compound, space group, method, Tl 6s orbital occupancy per atom, VBM-referenced center of mass of the occupied Tl 6s partial DOS [eV], Tl 6p orbital occupancy per atom, VBM-referenced center of mass of the occupied Tl 6p partial DOS [eV], Cr 3d orbital occupancy per atom, VBM-referenced center of mass of the occupied Cr 3d partial DOS [eV]
MoCrTlF6, C2/c, r²SCAN+U, 1.9, -4.32, 0.3, -6.15, 4.3, -1.67